First-principles data

At the r2SCAN level, LaO2Y (R-3m, #166) (remark: metallic, and in good metals electrons carry most of the heat) shows a bulk over shear modulus of 2.33, a longitudinal sound speed of 5.50 km/s, a transverse sound speed of 2.88 km/s, a mean sound speed of 3.22 km/s, a Debye temperature of 348 K and a minimum lattice thermal conductivity of 0.82 W/(m K).